Computed values

DFT (r2SCAN) run on In₂PtSr (Cmcm, No. 63) finished: ΔEf = -0.80 eV/atom
DFT (r2SCAN) run on Hf₄Ir₃Zn (I4/mmm, No. 139) finished: ΔEf = -0.81 eV/atom
DFT-PBEsol run on FeRhBe2 (Fm-3m) finished: ΔEf = -0.34 eV/atom
DFT (r2SCAN) run on Zr2B (R-3m) finished: ΔEf = -0.50 eV/atom
DFT (r2SCAN) run on HfTiSe3 (P21/m) (remark: doubtful: it includes the strain energy of another functional's geometry) finished: ΔEf = -1.38 eV/atom
DFT-PBEsol run on GaHfIrMg (F-43m, No. 216) finished: ΔEf = -0.53 eV/atom
r²SCAN+D3(BJ) run on Mg2SeBr2 (P-3m1) finished: ΔEf = -1.74 eV/atom
DFT-PBEsol run on BaHfSb2O8 (C2/m) finished: ΔEf = -2.15 eV/atom
DFT (r2SCAN) run on K8TaMo7O24 (P4/mmm) finished: ΔEf = -2.31 eV/atom
SCAN run on PRuSr (P4/nmm, No. 129) (remark: doubtful: it includes the strain energy of another functional's geometry) finished: ΔEf = -0.94 eV/atom
r²SCAN+rVV10 run on La₂NiSb (Pnma, No. 62) finished: ΔEf = -0.91 eV/atom
DFT (r2SCAN) run on Ga₂LaPdPt₂ (Cmmm, No. 65) finished: ΔEf = -0.96 eV/atom